According to r2SCAN, the (110) face of ThTi2O6 [#15] (terminated by O over O and Ti) has an occupied surface-state energy referenced to the valence band top of 0.27 eV and a half the trace of the surface stress tensor (tensile positive) of 1.3 N/m. According to r2SCAN+U, the (010) face of La3MoO7 [#19] (terminated by 2 O (out of 3 O) over a half layer of La2Mo2, O (out of 3 O), O, La4O6, O, 3 O and La2Mo2) has an occupied surface-state energy referenced to the valence band top of 0.21 eV, an offset of the empty surface band minimum below the bulk CBM of 0.15 eV and a half the trace of the surface stress tensor (tensile positive) of 0.4 N/m. According to r2SCAN, the (20-1) face of La2O2(SO4) [#15] (terminated by 2 O over O) has an occupied surface-state energy referenced to the valence band top of 0.27 eV, an offset of the empty surface band minimum below the bulk CBM of 0.12 eV and a half the trace of the surface stress tensor (tensile positive) of 1.9 N/m. According to r2SCAN+U, the (10-10) face of ZnNiPdF6 [#163] (terminated by a half layer of Pd2F4 over ZnNiF4) has an occupied surface-state energy referenced to the valence band top of 0.48 eV and a half the trace of the surface stress tensor (tensile positive) of -0.6 N/m. According to r2SCAN, the (111) face of Sr2ZrO4 [#55] (terminated by 2 O over SrO) has an occupied surface-state energy referenced to the valence band top of 0.29 eV, an offset of the empty surface band minimum below the bulk CBM of 0.56 eV and a half the trace of the surface stress tensor (tensile positive) of -0.1 N/m. According to r2SCAN+rVV10, the (011) face of C13H10CdFNO5 [#2] (terminated by O over 2 H) has an occupied surface-state energy referenced to the valence band top of 0.21 eV and a half the trace of the surface stress tensor (tensile positive) of 0.1 N/m. At the r2SCAN level, the (11-1) face of ordered Hg0.5Cd0.5O [#12] (terminated by O over HgCd) shows an occupied surface-state energy referenced to the valence band top of 0.20 eV and a half the trace of the surface stress tensor (tensile positive) of 0.5 N/m. According to r2SCAN, the (101) surface of VO(AsO4) [Pnma] (ending in O over V) has an occupied surface-state energy referenced to the valence band top of 0.84 eV and a half the trace of the surface stress tensor (tensile positive) of 1.2 N/m. At the r2SCAN level, the (10-10) surface of LiMg4Os2H13 [P63/mmc] (ending in half a plane of Mg4H6 over 4 H) shows an occupied surface-state energy referenced to the valence band top of 0.10 eV, an offset of the empty surface band minimum below the bulk CBM of 0.34 eV and a half the trace of the surface stress tensor (tensile positive) of 0.7 N/m. At the r2SCAN level, the (11-20) face of Ca3CoIrO6 [#167] (terminated by 2 Ca over 2 O) shows an occupied surface-state energy referenced to the valence band top of 0.11 eV and a half the trace of the surface stress tensor (tensile positive) of 0.9 N/m. According to r2SCAN+U, the (010) face of TiVO4 [#12] (terminated by TiVO4 over TiVO4) has an occupied surface-state energy referenced to the valence band top of 0.13 eV, an offset of the empty surface band minimum below the bulk CBM of 0.11 eV and a half the trace of the surface stress tensor (tensile positive) of 2.4 N/m. According to r2SCAN+U, the (010) face of BaCaCrF7 [#13] (terminated by a half layer of F over 2 F) has an occupied surface-state energy referenced to the valence band top of 0.56 eV, an offset of the empty surface band minimum below the bulk CBM of 0.20 eV and a half the trace of the surface stress tensor (tensile positive) of 0.5 N/m.